First-principles data

Within HSE06 hybrid DFT, C₁₆H₁₅N₃O₆ (P1) is found to have a calculated smallest valence-to-conduction band separation at the same k-point of 2.77 eV and a calculated fundamental gap including spin–orbit effects of 2.63 eV. FrCo(SO₄)₂ (P-1) was studied in HSE06 hybrid DFT, where its calculated smallest valence-to-conduction band separation at the same k-point equals 2.70 eV and its calculated fundamental gap including spin–orbit effects equals 2.68 eV. Li2CrCl4 (C2/c) was studied in HSE06 hybrid DFT, where its calculated smallest valence-to-conduction band separation at the same k-point equals 3.43 eV. Ce2CI2 (R-3m) was studied in HSE06 hybrid DFT, where its calculated smallest valence-to-conduction band separation at the same k-point equals 0.79 eV. Within HSE06 hybrid DFT, KC₂O₂N₅ (P2₁/c) is found to have a calculated smallest valence-to-conduction band separation at the same k-point of 3.89 eV. Within HSE06 hybrid DFT, LuHPo (P-6m2) is found to have a calculated smallest valence-to-conduction band separation at the same k-point of 2.24 eV, a calculated fundamental gap including spin–orbit effects of 1.27 eV and a calculated min. direct gap (incl. SOC) of 1.55 eV. Within r2SCAN meta-GGA, TlHgVO₅ (C2/c) is found to have a calculated smallest valence-to-conduction band separation at the same k-point of 1.76 eV and a calculated fundamental gap including spin–orbit effects of 1.47 eV. Within HSE06 hybrid DFT, AgNbWO₆ (P-31c) is found to have a calculated smallest valence-to-conduction band separation at the same k-point of 3.02 eV, a calculated fundamental gap including spin–orbit effects of 2.76 eV and a calculated min. direct gap (incl. SOC) of 2.96 eV.